Calculated properties

[r²SCAN] Ru₃Hf₂Sb₂ (space group No. 160): pressure dependence ∂νi/∂P of the highest-frequency vibration = 1.9 cm-1/GPa, −∂ln ν/∂ln V for the topmost phonon mode = 1.62, γ_min for phonon modes with ω ≥ 50 cm-1 = 1.3, modulus of volume elasticity = 188 GPa
[r²SCAN] Ni4Ir (space group I4/m): pressure dependence ∂νi/∂P of the highest-frequency vibration = 2.6 cm-1/GPa, −∂ln ν/∂ln V for the topmost phonon mode = 2.44, γ_min for phonon modes with ω ≥ 50 cm-1 = 1.8, modulus of volume elasticity = 238 GPa
[r²SCAN] Nb₂Sn₂O₇ (space group No. 12): pressure dependence ∂νi/∂P of the highest-frequency vibration = -2.3 cm-1/GPa, −∂ln ν/∂ln V for the topmost phonon mode = -0.15, modulus of volume elasticity = 57 GPa
[r²SCAN] Cu₄CaP₂ (space group No. 136): pressure dependence ∂νi/∂P of the highest-frequency vibration = 4.4 cm-1/GPa, −∂ln ν/∂ln V for the topmost phonon mode = 1.62, γ_min for phonon modes with ω ≥ 50 cm-1 = 1.14, modulus of volume elasticity = 115 GPa